Ag2CdGeTe3Se [Cm], gap: HSE06, wavelength: 248, period: 100, width: 30, height: 225 / r2SCAN+rVV10 with the gap of HSE06, with independent particles / film refractive index at 248 nm 2.46 / 248 nm k value of the film 1.83